crystal & space group & theory & result \\
\hline
CoMnLa$_{2}$Si$_{6}$ & Amm2 & r²SCAN+rVV10 & unit cell volume (Z = 2) 339.1 Å³; volume per atom 16.95 Å³ \\
Sn$_{4}$CdTe$_{5}$ & I4/m & PET-OMAD-S (machine-learned potential) & unit cell volume 601.5 Å³; number of atoms in the cell 20 \\